Calculated properties

According to GGA-PBE, monoclinic K₄P₃I₃ (Cm) has a cell volume V (Z = 2) of 969.3 Å³.